Simulation summary

Task: estimate the HSE result for FeO(OH) (iron(III) oxyhydroxide) in Cmc2₁, #36.
Answer: calculated band gap of the monolayer 3.34 eV

Q: What does r2SCAN+rVV10 give for BaIrGa in P4/nmm?
A: The threshold photon energy ħω_ib for interband absorption is 0.39 eV, the negative of the ratio of the real to the imaginary part of the permittivity at 633 nm is 0.02, the solar absorptance at zero transmittance is 49 %, the luminous transmittance of a 10 nm thick film is 32 %, the hyperbolic bandwidth is 0.00 eV and the mean imaginary part of the interband dielectric function from 800 to 2500 nm is 26.

Task: estimate the r2SCAN+rVV10 result for a rhombohedral aluminum carbide (0001)/cubic indium antimonide (111)A junction.
Answer: W_sep 0.57 J/m2 and shortest nearest-neighbor distance across the interface 2.66 angstrom

Q: What does r²SCAN give for Ba3Ir3In in Cmcm?
A: The ħω_p is 2.21 eV, the Fermi-surface rms average of v_F is 3.12 ×10⁵ m/s, the resistivity–mean free path product (ρλ) is 35.8 ×10⁻¹⁶ Ω m², the minimum plasma energy ħω_p is 1.60 eV, the plasma frequency along the direction where it is highest is 2.57 eV and the product of bulk resistivity and mean free path (ρ_0λ) along the optimal axis is 28.4 ×10⁻¹⁶ Ω m².

Q: What does r²SCAN give for a (10-11) slab of Ir (iridium) in P6₃/mmc, #194 (terminated by Ir over Ir and Ir)?
A: The vacuum work function is 5.4 eV.
In experiments on Ir (phase not stated), the work function is 5.4 eV (value at 0 K, vacuum thermionic emission).

Task: estimate the GGA-PBEsol result for InTa₃ in P4/mmm, #123 (+2.4% strain along [001], no Poisson relaxation).
Answer: electronic density of states near the Fermi level (within about 0.2 eV) 0.544 states/eV per atom, Fermi velocity averaged over the Fermi surface 3.773 10⁵ m/s, isotropically averaged Drude plasma energy 3.798 eV, intraband plasma frequency ω_p (E ∥ ab) 4.276 eV, free-carrier plasma energy in the c direction 2.592 eV and product of resistivity and electron mean free path, averaged over directions 16.96 10⁻¹⁶ Ω m²

Q: What does r²SCAN give for SnCe₂S₅ in Pbam, #55?
A: The density of states at the Fermi level is 0.19 per eV per atom.

Q: What does r²SCAN give for IrBaTeO₆ in P312, #149?
A: The shortest Te–O bond length is 1.96 angstrom, the shortest Ir–O bond length is 2.01 angstrom and the shortest Ba–O bond length is 2.69 angstrom.

Q: What does r2SCAN+rVV10 give for MnGeSe₃ in P2₁/m, #11?
A: The mean Bader effective charge Q_B of Mn is 1.15 e, the mean Bader effective charge Q_B of Ge is 0.79 e and the mean Bader effective charge Q_B of Se is -0.65 e.

Task: estimate the r²SCAN result for GaZn₂Y in P6₃/mmc, #194.
Answer: ħω_p 3.04 eV, Fermi-surface rms average of v_F 6.53 ×10⁵ m/s, resistivity–mean free path product (ρλ) 36.9 ×10⁻¹⁶ Ω m², minimum plasma energy ħω_p 2.95 eV, plasma frequency along the direction where it is highest 3.20 eV and product of bulk resistivity and mean free path (ρ_0λ) along the optimal axis 34.6 ×10⁻¹⁶ Ω m²

Task: estimate the r2SCAN with HSE06 band edges result for a Ta-on-Zn antisite in ZnTa₂O₆ (zinc tantalate) in P4₂/mnm, #136.
Answer: full width at half maximum of the emission band at room temperature for hole capture at charge +2 0.69 eV

Q: What does r2SCAN+SOC give for a (100) slab of Rh₄LaGe₂ in P4₂/mnm, #136 (11.6 Å thick layer)?
A: The calculated energy band gap is 0.0 eV.